DFT results

Ba1 I4 O12 Pd1 [P1]; r2SCAN; largest component of the Pockels tensor: 11.8 pm/V; max. electro-optic FOM (n³r): 108 pm/V; maximum n³r/ε with ε along the applied field: 11.2 pm/V